DFT results

Q: What does DFT (r2SCAN) give for Zr3NiIrCuAl3 (P-6) (remark: metallic, and in good metals electrons carry most of the heat)?
A: The electronic thermal conductivity LσT at 300 K (Wiedemann–Franz) is 15 W/(m·K), the B/G ratio is 2.05, the speed of sound (longitudinal) is 5.76 km s⁻¹, the shear wave velocity is 3.13 km s⁻¹, the vm is 3.49 km s⁻¹, the T_Debye is 408 K and the amorphous limit of the lattice thermal conductivity is 1.0 W/(m·K).

Task: estimate the r2SCAN+rVV10 result for rhombohedral BaTiO3(11-20) grown on Si3Ge(112) [diamond structure (110)].
Answer: shortest interfacial contact distance 1.69 Å

Task: estimate the DFT (r2SCAN) result for SrMnSiO5 (C2/c).
Answer: magnetization M 0.00 μB per atom

Task: estimate the r2SCAN+rVV10 result for PtS2O8 (#14).
Answer: exfoliation energy per unit area 12.1 meV Å⁻², E_exfol/atom 20 meV/atom and monolayer IP 9.34 eV

Q: What does DFT (r2SCAN) give for Ga3FeLa (#221)?
A: The unscreened free-electron (Drude) plasma energy is 1.87 eV, the ħω of the lowest plasmon is 13.40 eV, the fraction of incident sunlight absorbed by an opaque specimen is 47 %, the daylight transmittance of a 10 nm film is 26 % and the avg. Im ε_inter for λ from 800 to 2500 nm is 32.

Task: estimate the r2SCAN with HSE06 band edges result for the point defect Vac(Al) in Al4GaP5 (#44) (4d site at (0, 0.4, 0)) (remark: further charges may be stable).
Answer: (+/3+) charge transition level above the VBM 0.81 eV, (+/3+) charge transition level below the CBM 1.46 eV, (−/+) charge transition level above the VBM 1.20 eV and (−/+) charge transition level below the CBM 1.07 eV

Task: estimate the r2SCAN+rVV10 result for Sr3As (#166).
Answer: interband part of Im ε(ω) at a photon energy of 0.5 eV 20, interband part of Im ε(ω) at a photon energy of 0.75 eV 14, interband part of Im ε(ω) at a photon energy of 1 eV 11, interband part of Im ε(ω) at a photon energy of 1.25 eV 7.5, interband part of Im ε(ω) at a photon energy of 1.5 eV 7.6 and interband part of Im ε(ω) at a photon energy of 2 eV 5.5

Q: What does DFT (r2SCAN) give for Sn7Ir5 (#107)?
A: The theoretical density is 12.44 g/cm³, the E_hull (compound itself excluded from the hull) is 3 meV/atom, the atomisation energy per atom is 5.14 eV per atom and the total density of states (TDOS) at EF is 0.35 per eV per atom.

Task: estimate the rVV10 result for hcp Cd (P63/mmc).
Answer: G_iso 7.75 GPa, E (polycrystalline average) 21.8 GPa, ν_iso 0.409, elastic constant C11 63.5 GPa, elastic constant C12 47.8 GPa and elastic constant C13 31.7 GPa
Measurements on it find a shear modulus of 24.52 GPa (hcp (A3)), a Young's modulus of 55 GPa (298 K), a Poisson's ratio of 0.3 (293 K, isotropic solid), a C11 of 121 GPa (hcp, single crystal), a C12 of 39.77 GPa (hexagonal, single crystal, 298 K) and a C13 of 40.6 GPa (hcp, single crystal).

Q: What does DFT (r2SCAN) give for L12 Rh3Ta (-2.4% strain applied along the [110] axis)?
A: The theoretical density is 14.27 g/cm³, the avg. NN distance rNN is 2.667 Å, the smallest first-neighbour distance of rhodium is 2.667 Å, the maximum first-shell bond length around rhodium is 2.737 Å and the mean transverse normal strain is 0.589 %.

Task: estimate the HSE06 + SOC result for electrons as charge carriers in LiCs2PO4 (#36).
Answer: Seebeck coefficient (1e+18 cm⁻³ doping, 300 K) -388 uV/K, Seebeck coefficient (1e+19 cm⁻³ doping, 300 K) -199 uV/K and Seebeck coefficient (1e+20 cm⁻³ doping, 300 K) -60 uV/K

Q: What does DFT (r2SCAN) give for the 119Sn Mössbauer parameters of Sn2Sr (#186)?
A: The average isomer shift relative to CaSnO3 or SnO2 is 2.09 mm/s.

Task: estimate the DFT-PBEsol result for the (100) surface of YOsSi3 (I4mm).
Answer: electron work function 4.37 eV

Task: estimate the DFT (r2SCAN) result for PtPb2CaO6 (#65).
Answer: interband part of Im ε(ω) at a photon energy of 0.5 eV 2.4, interband part of Im ε(ω) at a photon energy of 0.75 eV 4.7, interband part of Im ε(ω) at a photon energy of 1 eV 6.4, interband part of Im ε(ω) at a photon energy of 1.25 eV 6.3, interband part of Im ε(ω) at a photon energy of 1.5 eV 4.9 and interband part of Im ε(ω) at a photon energy of 2 eV 4.6

Q: What does r2SCAN+rVV10 give for In(101) grown on CuScO2(10-10)?
A: The shortest interfacial contact distance is 2.51 Å and the interfacial dipole is 0.290 eV.

Q: What does DFT (r2SCAN) give for Cu3Dy3Sb4 (#220)?
A: The principal component of the electric field gradient at the copper site is 0.40 ×10²¹ V/m², the electric field gradient asymmetry η at the copper nucleus is 0.00, the size of the Cu NMR quadrupolar coupling CQ is 2.11 MHz, the highest NQR transition frequency for Cu is 1.05 MHz, the principal component of the electric field gradient at the antimony site is -16.7 ×10²¹ V/m² and the electric field gradient asymmetry η at the antimony nucleus is 0.00.

Task: estimate the DFT (r2SCAN) result for Sc3AuO6 (#2).
Answer: electron effective mass at 2° from the normal to the ac plane 1.2 mₑ, electron effective mass at 18° from the c axis 2.0 mₑ and me* at 18° from the (100) plane normal 5.8 mₑ

Q: What does DFT (r2SCAN) give for In9Pd2Ba (#191)?
A: The density of states at the Fermi level is 0.39 per eV per atom.

Task: estimate the HSE06 + SOC result for electrons in CaGa2As2O7 (R32).
Answer: maximum PF/τ at 300 K 14 ×10¹⁰ W/(m K² s), maximum PF/τ at 600 K 25 ×10¹⁰ W/(m K² s) and maximum PF/τ at 900 K 30 ×10¹⁰ W/(m K² s)

Task: estimate the DFT (r2SCAN) result for ScHf3N4 (Pm-3m).
Answer: unscreened free-electron (Drude) plasma energy 8.09 eV, ħω of the lowest plasmon 2.99 eV, width Δ(ħω) of the transparency band above the plasmon 0.15 eV, negative of the ratio of the real to the imaginary part of the permittivity at 633 nm 9.8, fraction of incident sunlight absorbed by an opaque specimen 12 % and daylight transmittance of a 10 nm film 75 %

Q: What does DFT (r2SCAN) give for CsTh6Al7Ge2Si9 (P-6m2)?
A: The surface energy γ of the lowest-energy face in its most stable termination is 0.36 J/m² and the WF of the most easily formed facet in its most stable termination is 1.19 eV.

Q: What does hybrid DFT (HSE06) give for the point defect Br(Se) in Al2Se3 (#9) (on the 4a site, fractional coordinates 0.14, 0.42, 0.36)?
A: The (−/+) charge transition level above the VBM is 2.32 eV and the (−/+) charge transition level below the CBM is 0.65 eV.

Q: What does DFT-PBEsol give for the point defect Vac(Al)⁰ (site 2 of 3) in Al3In3N4P2 (#1) (24-atom supercell)?
A: The total magnetization of the cell is 0.914 Bohr magnetons and the maximum local spin moment is 0.141 Bohr magnetons.

Task: estimate the r2SCAN+rVV10 with HSE06 band edges result for a MoSTe/MoTe2 van der Waals heterostructure.
Answer: conduction-band offset (MoSTe minus MoTe2) 0.413 eV

Task: estimate the r2SCAN+rVV10 result for Sr2BaS3 (#164).
Answer: B/G ratio 1.60, speed of sound (longitudinal) 4.91 km s⁻¹, shear wave velocity 2.87 km s⁻¹, vm 3.18 km s⁻¹, T_Debye 308 K and amorphous limit of the lattice thermal conductivity 0.63 W/(m·K)

Task: estimate the r2SCAN shifted to the HSE06 gap result for RbLi2B3H12 (#180).
Answer: refractive index extrapolated to infinite wavelength 1.55, high-frequency dielectric constant 2.42, optical constant n at 589 nm 1.57, long-wavelength birefringence 0.002, birefringence at a wavelength of 589 nm 0.002 and Abbe number Vd 49

Task: estimate the r2SCAN shifted to the HSE06 gap result for TcOF2 (#52).
Answer: RI at 589 nm (along a) 1.82, refractive index nb at 589 nm 2.64 and refractive index along the c axis at 589 nm 2.42

Q: What does DFT (r2SCAN) give for Pa2GeS (#194)?
A: The magnetization M is 0.00 μB per atom.

Q: What does r2SCAN+rVV10 give for Zr2SiAsTe2 (P-4m2)?
A: The C11 is 165 GPa, the C12 is 37.4 GPa, the C13 is 23.3 GPa, the C33 is 43.7 GPa, the C44 is 22.7 GPa and the C66 is 69.0 GPa.

Q: What does DFT (r2SCAN) give for PdNi3Ti4 (#166) (remark: elastically unstable)?
A: The theoretical density is 7.03 g/cm³.

Q: What does HSE06 + SOC give for holes in Cd4MgO5 (#82)?
A: The Seebeck coefficient (1e+18 cm⁻³ doping, 300 K) is 694 uV/K, the Seebeck coefficient (1e+19 cm⁻³ doping, 300 K) is 496 uV/K, the Seebeck coefficient (1e+20 cm⁻³ doping, 300 K) is 302 uV/K and the Seebeck coefficient (1e+21 cm⁻³ doping, 300 K) is 132 uV/K.

Q: What does r2SCAN+U give for FeO (Immm)?
A: The enthalpy of formation is -1.41 eV per atom.
Experimentally, FeO (Fm-3m) has a formation enthalpy of -272 kJ/mol.